formula & case & theory & cubic forces at classical thermal displacements percent of harmonic & four phonon percent of heat carrying phonons scattering & tunnelling percent of conductivity \\
\hline
γs-lithium iron silicate & at 600 K & r2SCAN+U & 24 & 11 & 18 \\